Calculations on ZrFeAl3 (Pnma, #62) with r²SCAN yield a N_4d(E_F) of Zr in states/(eV·Zr atom) of 0.76, a N_3d(E_F) of Fe in states/(eV·Fe atom) of 0.67 and a N_3p(E_F) of Al in states/(eV·Al atom) of 0.14.

Calculations on Cm3Si6N11 (P4bm, #100) with r²SCAN yield a hull distance of 0.0 meV per atom, an E_coh of 6.06 eV per atom, a mass density of 7.24 g/cm^3, a total moment μ_tot of 7 μB per formula unit and an E_form (SOC) of -1.446 eV per atom.

Calculations on RbPdRhF6 (Imma, #74) with HSE yield a computed E_g of 3.13 eV.

With BEEF-vdW, we obtain for Ca3PtZn8 (R-3m, #166) an electronic DOS in a window of about ±0.4 eV centered on the Fermi energy of 0.433 states/eV per atom.

With r²SCAN, we obtain for the (001) surface of MgTi5O10 (P21/m, #11) (outermost layer 2 O, subsurface MgO) a work function φ of 3.26 eV.

With r2SCAN+U, we obtain for LiNiVO4 (Imma) an atomic volume of 9.8 Å3/atom.

Calculations on K2TbTmTe4 (P2/m, #10) with r2SCAN+rVV10 (remark: 4f levels left out) yield a hull distance of 1 meV per atom, a mass density of 5.51 g/cm^3 and an E_form (SOC) of -1.631 eV per atom.

Calculations on the (110) surface of Zn4TeSe3 (I-42m) with r2SCAN+rVV10 yield a γ_surf of 0.51 J/m^2.

Calculations on LaCu5Zn7 (Imm2, #44) with r²SCAN yield an intraband plasma frequency of 4.55 eV, a r.m.s. Fermi speed of 5.04 ×10⁵ m/s, a ρ·λ of 12.7 ×10⁻¹⁶ Ω m², a minimum plasma energy ħω_p of 4.19 eV, a highest plasma frequency ω_p in any direction of 4.75 eV and a ρ × λ (best axis) of 11.7 ×10⁻¹⁶ Ω m².

With r²SCAN, we obtain for crystalline Hf3MoN4 deposited on a-ZrO2 (remark: a learned potential made the glass) a vacuum WF of the gate electrode with the dielectric removed of 2.836 eV and an unrelaxed work of separation of 3.314 J/m^2.

Calculations on Ta4C2SbAs (P-6m2, #187) with GGA-PBEsol yield a wavenumber of the lowest-lying optical phonon at the Brillouin zone centre (negative if imaginary) of 72.19 cm^-1.

With r²SCAN, we obtain for YPdPtAl (P-6m2, #187) a bare conduction-electron plasma energy E_p of 4.76 eV, a minimum principal-axis bare plasma energy ħω_p,min of 3.70 eV, a lowest plasmon energy of 13.03 eV, a plasmonic quality factor −ε_1/ε_2 at 633 nm of 0.81, a solar absorptance α_s (opaque) of 37 % and a fraction of daylight transmitted by a 10-nm-thick film of 49 %.

With HSE, we obtain for B on Ge's site in LiAlGe (F-43m) a (1−/0) thermodynamic transition level above the valence band edge of 0.02 eV and a (1−/0) thermodynamic transition level below the conduction band edge of 0.40 eV.

With r²SCAN, we obtain for ordered Sc3Se0.5S1.5 (P21/m, #11) a d ln M/d ln V of 2.40 and a bulk modulus (K) of 86.2 GPa.

With r²SCAN, we obtain for KYGe2O6 (C2/c, #15) a computed E_g (direct) of 4.35 eV.

Calculations on Sn2(OH)2Cl6·5H2O (C2/c) with r2SCAN+rVV10 yield a hull distance of 6 meV per atom, an E_coh of 3.52 eV per atom, a mass density of 2.61 g/cm^3 and an E_form (SOC) of -1.189 eV per atom.

With GGA-PBEsol, we obtain for Na2GeN2 (I4/mmm) (-0.75% biaxial strain in the (100) plane) a strain energy of 0.688 meV per atom and an average of the two in-plane principal stresses (tension taken as positive) of -0.920 GPa.

Calculations on Ag(111) [Fm-3m] on top of WSe2(0001) [P63/mmc] with r2SCAN+rVV10 yield a shortest nearest-neighbor distance across the interface of 2.94 Å and an interface dipole of 0.444 eV.

With r²SCAN, we obtain for Na2CaPuF8 (I-4m2) an atomic volume of 13.4 Å3/atom.

Calculations on Cd4ZnHgTe6 (P1, #1) with r²SCAN yield an atomic volume of 34.1 Å3/atom.

Calculations on Cu on Ga's site next to interstitial Li in zinc-blende GaAs (F-43m) with HSE (remark: shallow levels aren't counted) yield a highest thermodynamically stable charge state of 0 e and a lower limit of the stable charge-state range of -1 e.

Calculations on the (311) surface of Sc2Ir6B (Fm-3m, #225) with GGA-PBEsol yield a work function φ of 4.56 eV.

Calculations on the point defect V_S in CdZn4Te4S (Imm2, #44) with r2SCAN+rVV10 with HSE06 band edges yield a 300 K emission peak width (FWHM) for capture of a VBM hole by the -1 charge state of 0.38 eV.

With r²SCAN, we obtain for ZnSc4P4S (R3m) an electron effective mass of 4.19 m0.